DFT results

PBEsol+DMFT at 600 K with a fixed double counting, paramagnetic run on MnFeGa (Pnma) finished: energy gap from paramagnetic DMFT = 0.0 eV, largest equal-time local moment ⟨m_z²⟩^(1/2) from dynamical mean-field theory (DMFT) = 3.33 μB, largest PM-state long-lived site magnetic moment along one axis calculated with DMFT = 3.05 μB